- CuSe2Br (P21/c): r2SCAN+rVV10 S_vib at 50 K 28.4 J/(mol K), S_vib at 100 K 68.4 J/(mol K), S_vib at 200 K 126.0 J/(mol K), S_vib at 298 K 163.6 J/(mol K), S_vib at 600 K 231.6 J/(mol K), S_vib at 1000 K 282.4 J/(mol K)